Calculations on RhCo₂Mo (Amm2) with r²SCAN yield a plasma energy of 2.70 eV, a v_F,rms of 2.38 ×10⁵ m/s, a ρλ of 19.4 ×10⁻¹⁶ Ω m², an ω_p,min of 2.30 eV, a maximum plasma energy ħω_p of 3.28 eV and a ρλ product along the best axis of 13.0 ×10⁻¹⁶ Ω m².